MgMnMo2N4 (P2/c, No. 13), T/K = 300 by DFT (r2SCAN) => median v_g of heat-carrying phonons along the κ_max direction 3.3 km/s, median τ of heat-carrying phonons along the κ_max direction 7.0 ps
thallium pentaphosphide (Pmc21, No. 26), T/K = 300 by DFT (r2SCAN) => median v_g of heat-carrying phonons along the κ_max direction 2.1 km/s, median τ of heat-carrying phonons along the κ_max direction 2.1 ps
Pr2Ta2O7Cl2 (C2/m), at 300 K by DFT (r2SCAN) => median v_g of heat-carrying phonons along the κ_max direction 2.6 km/s, median τ of heat-carrying phonons along the κ_max direction 7.0 ps
Dion–Jacobson BiCsNb2O7, T/K = 300 by DFT (r2SCAN) => median v_g of heat-carrying phonons along the κ_max direction 1.8 km/s, median τ of heat-carrying phonons along the κ_max direction 7.4 ps